DFT-r2SCAN gives LiPr2S3H (Immm) a volume of the unit cell (14 atoms) of 262.1 Å³.